DFT results

When AlSc3Se6 in Cmc21 is calculated with r2SCAN shifted to the HSE06 gap, the calculated onset above band gap is 0.22 eV, the onset of direct absorption at 10 per μm is 2.78 eV, the direct absorption at 589 nm is 0.00 per μm and the efficiency of an ideal solar cell 0.5 μm thick by direct absorption is 14.4 %. We ran r2SCAN on Ca2CuGa7 in P4mm and found that its plasma frequency is 5.06 eV, its rms Fermi velocity is 9.63 ×10⁵ m/s, its resistivity times mean free path is 19.6 ×10⁻¹⁶ Ω m², its lowest plasma frequency is 2.07 eV, its highest plasma frequency is 6.02 eV and its resistivity times mean free path along best axis is 14.1 ×10⁻¹⁶ Ω m². We ran r2SCAN on In2Pd6Sr3 in Im-3m and found that its field gradient Vzz (Sr) is 6.79 ×10²¹ V/m², its field gradient's asymmetry (Sr) is 0.00, its quadrupole coupling size (Sr) is 50.0 MHz, its highest NQR line (Sr) is 8.34 MHz, its field gradient Vzz (Pd) is 9.30 ×10²¹ V/m² and its field gradient's asymmetry (Pd) is 0.73. We ran r2SCAN+rVV10 on a Li(110)/RhTe(10-11) junction, lattice match 4 and found that its work of separation is 1.44 J/m², its shortest distance across is 2.44 Å and its contact potential is -1.40 eV. When Mo4Nb5 in P-3m1 is calculated with BEEF-vdW, the density of states within about 0.2 eV of the Fermi level is 0.638 states/eV per atom. We ran PBEsol on calcium molybdate in I41/a (under an applied pressure of 16 GPa) (remark: doubtful) and found that its hole mass (harmonic mean over directions) is 2.521 m_e. When a Ge-on-Mg antisite defect (GeMg) in magnesium germanium arsenide in I-42d (at the defect's most favorable μ limit) is calculated with r2SCAN with HSE06 band edges, the formation energy with Fermi level in mid gap is 1.22 eV. When C6H5NO2S3 in P21/c is calculated with r2SCAN+rVV10 shifted to the HSE06 gap, the refractive index at 589 nm (at 27° from a) is 1.73, the refractive index at 589 nm (along b) is 2.03 and the refractive index at 589 nm (at 48° from c) is 2.08.